DFT results

K4Na2Li2TeSe3 in Fmm2 / PET-OMat-S (machine-learned potential) / conventional cell volume 1395 Å³ / number of formula units Z 4 / volume per atom 29.07 Å³
MoB in I41/amd / r²SCAN / conventional cell volume (16 atoms) 164.7 Å³ / volume per atom 10.29 Å³
monteponite (CdO) / SCAN / conventional cell volume 103.8 Å³ / number of atoms in the cell 8
Pd1 Te4 in C2/m / rev-vdW-DF2 / conventional cell volume 303.4 Å³ / number of atoms in the cell 10
KO4Cl in I-42m / OFR2 / conventional cell volume (12 atoms) 197.0 Å³
ordered YP$_{0.25}$Sb$_{0.75}$ in Cmmm / HSE06 / conventional cell volume (16 atoms) 445.5 Å³
N1 Nb1 in P6$_3$mc / SevenNet-0 (machine-learned potential) / conventional cell volume 53.65 Å³ / number of atoms in the cell 4 / volume per atom 13.41 Å³
Cs2NbO3F in Amm2 / r2SCAN+rVV10 / conventional cell volume 512.7 Å³ / number of formula units Z 4 / volume per atom 18.31 Å³
Al2 In1 Mn1 in P4/nmm / r²SCAN / conventional cell volume 1256 Å³ / number of formula units Z 18
S3 Se1 Si4 in C2 / vdW-DF2 / conventional cell volume 418.4 Å³ / number of formula units Z 2
ordered Zn$_{0.5}$Cd$_{0.5}$Se in Pmn2$_1$ / HSE06 / conventional cell volume 216.7 Å³ / number of atoms in the cell 8
BaSrZr2O6 in P4/mmm / PET-MAD-S 1.6 (machine-learned potential) / conventional cell volume 145.3 Å³ / number of atoms in the cell 10
Al1 Ga1 O3 in R3c / r²SCAN / conventional cell volume (hexagonal axes, Z = 6) 271.2 Å³
Se1 Sn3 in Pmm2 / r2SCAN+rVV10 / conventional cell volume (4 atoms) 109.2 Å³
SiMoO5 in C2/c / SevenNet-0 (machine-learned potential) / conventional cell volume 370.7 Å³ / number of atoms in the cell 28
Al1 Cl3 in C2/m / LDA / conventional cell volume (16 atoms) 336.0 Å³ / volume per atom 21.00 Å³